Computed values

At the DFT (r2SCAN) level, Zn2GeSe4 [I-4] shows a magnetic moment of 0.00 μB/formula unit.